Calculated properties

crystal & space group & system & method & remark & result \\
\hline
NaAg2ICl6 & P1, No. 1 & - & r2SCAN+rVV10 & - & magnitude of e²qQ/h at the I site 2844 MHz; max. NQR freq. (I) 852 MHz \\
BaRhAsF & P4/nmm, No. 129 & - & DFT (r2SCAN) & - & spin polarisation of the current 28 % \\
SrPdAl5 intermetallic & P4/mmm, No. 123 & - & DFT (r2SCAN) & - & ω_p 5.09 eV; √⟨v_F²⟩ 8.66 ×10⁵ m/s; λ × ρ_0 17.4 ×10⁻¹⁶ Ω m²; minimum plasma energy ħω_p 3.64 eV; largest principal plasma frequency 5.68 eV; ρλ along the most favorable axis 14.2 ×10⁻¹⁶ Ω m² \\
iron tetrafluoride & P2_1/c, No. 14 & - & hybrid DFT (HSE06) & - & calculated bandgap energy 3.2 eV \\
LaTiF6 & Immm & - & r2SCAN+U & - & net magnetic moment μ 0.1 μB/atom \\
AgV4S8 & C2/m & - & DFT (r2SCAN) & - & 4d orbital population per Ag atom (occupied states) 9.7; occupied Ag 4d band center relative to the Fermi level -3.74 eV; 3d orbital population per V atom (occupied states) 3.7; occupied V 3d band center relative to the Fermi level -2.57 eV; 3p orbital population per S atom (occupied states) 4.6; occupied S 3p band center relative to the Fermi level -3.32 eV \\
CrBO3 & R-3c & (01-12) surface, ending in half a plane of BO over O, from the bulk band edges & hybrid DFT (HSE06) & - & E_vac − E_CBM 4.6 eV \\
WNi4Ru intermetallic & F-43m, No. 216 & - & DFT (r2SCAN) & - & abs. cross section per particle volume (small sphere in water, 400–700 nm) 8.9 μm²/μm³; abs. cross section per particle volume (small sphere in water, 700–1350 nm) 2.6 μm²/μm³ \\
manganese aluminum germanide (Mn6AlGe) & C2/m, No. 12 & - & r2SCAN+rVV10 & - & B_0 124 GPa \\
Ag2B2SSe3 & P1, No. 1 & - & DFT (LDA) & doubtful: it includes the strain energy of another functional's geometry & enthalpy of formation -0.1 eV atom⁻¹ \\
Ni5Cu intermetallic & P-6m2, No. 187 & - & DFT (r2SCAN) & - & Ni 3d contribution to N(E_F) in states per eV per Ni atom 1.17; Cu 3d contribution to N(E_F) in states per eV per Cu atom 0.11 \\
K2Mo2O7 & P-1 & - & DFT (r2SCAN) & - & B_0 32 GPa \\